First-principles data

Ag4SF2 in P2/m / r2SCAN meta-GGA / density of states at the Fermi energy: 0.20 per eV per atom
Cs2SnCl4Br2 in I4/mmm / PET-MAD-S 1.6 (machine-learned potential) / Hill-averaged shear modulus G_H: 6.17 GPa / isotropic Young's modulus in the Voigt–Reuss–Hill (VRH) scheme: 15.70 GPa / elastic tensor component C11: 20.70 GPa / elastic tensor component C12: 5.25 GPa / elastic tensor component C13: 9.05 GPa / elastic tensor component C33: 15.82 GPa
ZrTi2Pt4Sb4 in I-42m / r²SCAN with spin–orbit coupling (remark: The undoped crystal's own electrons and holes change the coefficient by 10 μV/K or more up to 10¹⁹ per cm³ at 900 K, and the second set's often at heavier doping and lower temperature too. Those values hang on the gap, and on giving electrons and holes the same relaxation time. HSE06 gives these bands a gap of 1.40 eV) / S (undoped, τ ∝ 1/DOS, 600 K): -321 uV/K / S (undoped, τ ∝ 1/DOS, 900 K): -203 uV/K
Y2Ag3SnTe6 in C2/m / r²SCAN+rVV10 / occupation n_5s per Te atom: 1.8 / centre of gravity of the occupied Te 5s states with respect to the Fermi energy: -11.06 eV / occupation n_5p per Te atom: 4.6 / centre of gravity of the occupied Te 5p states with respect to the Fermi energy: -2.52 eV
cubic rubidium calcium trifluoride / r2SCAN meta-GGA / D_calc: 3.418 g/cm^3 / average nearest-neighbor distance: 2.414 Å / a-axis lattice constant: 4.459 Å / mean distance d_avg of the 6 nearest atoms from the Ca site: 2.230 Å [measured: density 3.429 g/cm³ (cubic perovskite, 298 K, X-ray density), a = 4.445 Å (cubic perovskite)]
Ca3Cu2Zn2Bi4 in P-3m1 / r²SCAN+rVV10 / imaginary dielectric function ε_2 (interband only) at 0.5 eV: 2.5 / imaginary dielectric function ε_2 (interband only) at 0.75 eV: 1.7 / imaginary dielectric function ε_2 (interband only) at 1 eV: 2.4 / imaginary dielectric function ε_2 (interband only) at 1.25 eV: 4.1 / imaginary dielectric function ε_2 (interband only) at 1.5 eV: 6.5 / imaginary dielectric function ε_2 (interband only) at 2 eV: 26
MnTa2O6 in P42/mnm / Boltzmann equation in r²SCAN (remark: without scattering by spins) / ratio of largest to smallest principal lattice thermal conductivity at 300 K from the phonon Boltzmann equation at the r²SCAN level: 1.16 / smallest eigenvalue of the κ_L tensor at 300 K (r2SCAN-BTE): 5.87 W m⁻¹ K⁻¹ / orientationally averaged κ_lat at 300 K from r2SCAN: 6.5 W m⁻¹ K⁻¹
AgZn2AlTe4 in I-42m / r²SCAN+rVV10 / electron effective mass: 0.14 m₀
Fe5Co6Si in Immm / r2SCAN meta-GGA / shear modulus of elasticity: 120 GPa / E-modulus: 300 GPa / Poisson's ratio: 0.25 / D_calc: 8.09 g/cm^3 / inverse volume compressibility: 204 GPa / universal anisotropy factor A_U: 0.46
La5PbSiO12 in C2 / MACE-MPA-0 (machine-learned potential) / Hill-averaged shear modulus G_H: 46.19 GPa / isotropic Young's modulus in the Voigt–Reuss–Hill (VRH) scheme: 123.2 GPa / ω_max(Γ) of the simulation cell: 590.6 cm⁻¹ / Poisson's ratio (Hill): 0.334 / v_L (polycrystal): 5.447 km/s / v_t (polycrystal): 2.721 km/s
Hf4TiZn3 in P4/mmm / r2SCAN meta-GGA / Hf 5d partial density of states at the Fermi level per eV per Hf atom: 0.80 / Ti 3d partial density of states at the Fermi level per eV per Ti atom: 1.03 / Zn 3d partial density of states at the Fermi level per eV per Zn atom: 0.013
SrMgAu2Al in I-4m2 / r2SCAN meta-GGA (remark: metallic, and in good metals electrons carry most of the heat) / B/G: 3.24 / longitudinal elastic wave velocity (v_l): 3.47 km/s / shear-wave speed c_s: 1.62 km/s / average sound speed v_avg: 1.83 km/s / Θ_D: 193 K / amorphous limit of the lattice thermal conductivity: 0.47 W m⁻¹ K⁻¹
Sc4CoBi in C2/c / r2SCAN meta-GGA / formation energy: -0.39 eV atom⁻¹
Sr2GdIrO6 in C2/m / r2SCAN meta-GGA / formation energy: -2.55 eV atom⁻¹
K2PdCl6 (111)/InGaO3 (0001) stack / r²SCAN+rVV10 with HSE06 band edges / ΔE_v (K2PdCl6 relative to InGaO3): 0.0535 eV / ΔE_c (K2PdCl6 relative to InGaO3): -1.11 eV
C3H19NNa2O12P2 in P-1 / r²SCAN+rVV10 / occupation n_2p per N atom: 3.9 / normalized first moment of the occupied N 2p projected density of states about the VBM: -7.20 eV / occupation n_1s per H atom: 0.4 / normalized first moment of the occupied H 1s projected density of states about the VBM: -6.68 eV
LaAgO2 in P63/mmc / r2SCAN meta-GGA / energy above the convex hull: 23 meV/atom / cohesive energy (E_coh): 5.49 eV atom⁻¹ / D_calc: 5.95 g/cm^3
Li3Rh2PaS6 in C2/m / r2SCAN meta-GGA / μ_0M_s: 0.11 T / Fermi-level spin polarization: 100 %
LiPdGaF6 in P-31c / r2SCAN meta-GGA / average Li Bader charge: 0.92 e / average Pd Bader charge: 1.39 e / average Ga Bader charge: 2.20 e / average F Bader charge: -0.75 e
AgBSe2 in I-42d, point defect Se_B / r²SCAN with HSE06 band edges (remark: further charges may be stable) / number of unpaired electrons per defect of charge 0: 1 / number of unpaired electrons per defect of charge -1: 0.00 / number of unpaired electrons per defect of charge -2: 1 / number of unpaired electrons per defect of charge -3: 0.00
barium zinc oxysulfide in Cmcm / r2SCAN meta-GGA / D_calc: 5.33 g/cm^3 / formation energy with respect to competing phases: -22 meV/atom / cohesive energy (E_coh): 4.38 eV atom⁻¹
1L-SnSe/Pd (110) interface / r²SCAN+rVV10 (remark: the sheet didn't stay whole) / unrelaxed work of separation W_sep: 3.339 J/m2 / vertical separation d_z at the interface: 1.364 Å / contact work function: 4.874 eV / vacuum level shift on adding the 2D layer: -0.472 eV
MgZnSi2P4 (102) in I-4 / r²SCAN+rVV10 / surface energy σ: 1.07 J/m2
CrP2Se6 in R3, temp. 300 K / r²SCAN+rVV10 / median phonon group velocity (heat-carrying modes, κ_max direction): 1.6 km/s / median phonon lifetime (heat-carrying modes, κ_max direction): 17 ps